At the r²SCAN level, Ag₅PdMg₄ in C2/m shows an energy above the convex hull of 32 meV/atom, an E_coh per atom of 2.78 eV atom⁻¹, a density of states at the Fermi level of 0.30 per eV per atom, a γ_band of 7.0 mJ/(mol K²) and a ρ_calc of 7.10 g cm⁻³.